Q: What does PBEsol give for Lu₆WS₁₂ (No. 148)?
A: The unit cell volume (hexagonal axes, Z = 3) is 1216 Å³.